{"compound": "Cu3PtBa4", "space_group": "#38", "method": "r²SCAN", "total spin moment [μB/formula unit]": 0.00}
{"compound": "Ag3O", "space_group": "#167", "method": "r²SCAN", "magnetic moment [μB per formula unit]": 0.00}